| crystal | symmetry | case | method | frequency at which the normalised accumulated lattice thermal conductivity for 100 nm crystallites reaches 50% [cm⁻¹] | frequency at which the normalised accumulated lattice thermal conductivity for 100 nm crystallites reaches 90% [cm⁻¹] |
|---|---|---|---|---|---|
| BaSrMgBi₂ | Cmc2₁, orthorhombic | 600 K | r2SCAN+rVV10 | 37 | 78 |
| LuCrO3 | Pnma | at 600 K | r2SCAN+U | 72 | 317 |
| CrO(OH) | Pmn21 | at 300 K | r2SCAN+U | 175 | 277 |
| Ba₂MgH₆ | P-3m1, trigonal | 300 K | DFT-r2SCAN | 65 | 106 |
| GdS2 | P21/c | at 600 K | DFT-r2SCAN | 60 | 148 |
| Cu₂MnGaTe₄ | I-42m, tetragonal | 300 K | r2SCAN+rVV10 | 41 | 91 |
| SrMnSn | P4/nmm, tetragonal | 300 K | DFT-r2SCAN | 61 | 116 |
| niobium oxide diiodide (NbOI₂) | C2, monoclinic | 300 K | r2SCAN+rVV10 | 72 | 287 |
| Ho2ZnS4 | Pnma | at 300 K | DFT-r2SCAN | 43 | 102 |
| cesium tetrafluoromanganate(II) (Cs₂MnF₄) | I4/mmm, tetragonal | 300 K | r2SCAN+U | 45 | 226 |
| MgZn₂WN₄ | I-42m, tetragonal | 300 K | DFT-r2SCAN | 88 | 147 |